| Crystal | Space group | Theory | Remark | Result |
|---|---|---|---|---|
| Zr3NiRhAuAl3 | P-6 | DFT-r2SCAN | metallic, and in good metals electrons carry most of the heat | bulk over shear modulus 2.03; longitudinal sound speed 5.70 km/s; transverse sound speed 3.11 km/s; mean sound speed 3.46 km/s; Debye temperature 400 K; minimum lattice thermal conductivity 0.99 W/(m K) |
| Gd3RhAl3Ge2 | P-62m | DFT-r2SCAN | - | colour CIELAB (L*) 75; colour CIELAB (a*) 1; colour CIELAB (b*) 0.00; colour CIELAB (C*) 1 |
| ScIr2Si4 | Pnma | DFT-r2SCAN | - | states at Fermi level with spin-orbit coupling 0.20 per eV per atom; cohesive energy with spin-orbit coupling 5.84 eV/atom |
| CdIn4As4Se | R3m | r²SCAN+SOC | The undoped crystal's own electrons and holes change the coefficient by 10 μV/K or more up to 10¹⁸ per cm³ at 300 K, up to 10¹⁹ at 600 K and up to 10²⁰ at 900 K, and the second set's often at heavier doping and lower temperature too. Those values, of which some even have their sign reversed, hang on the gap, and on giving electrons and holes the same relaxation time. r2SCAN usually makes a gap too narrow. HSE06 gives these bands a gap of 0.35 eV | undoped conductivity over relaxation time (a, 600 K) 0.76 ×10¹⁸ per Ω m s; undoped conductivity over relaxation time (a, 900 K) 1.6 ×10¹⁸ per Ω m s; undoped conductivity over relaxation time (c, 600 K) 0.55 ×10¹⁸ per Ω m s; undoped conductivity over relaxation time (c, 900 K) 1.2 ×10¹⁸ per Ω m s |
| MgCdZn2Te4(102) slab | I-42m | DFT-r2SCAN | - | surface energy 0.31 J/m² |
| ScBe5 | P6/mmm | DFT-r2SCAN | - | states at the Fermi level 0.24 per eV per atom |
| V6MoMn | P4/mmm | DFT-r2SCAN | - | density 7.12 g/cm³; energy above competing phases 45 meV/atom; cohesive energy 4.67 eV/atom; states at Fermi level 1.11 per eV per atom |
| LiEuAs | Pnma | DFT-r2SCAN | - | shear modulus 32.4 GPa; Young's modulus 77.9 GPa; Poisson ratio 0.20; density 5.91 g/cm³; hydrostatic bulk modulus 41.8 GPa; universal anisotropy index 0.96 |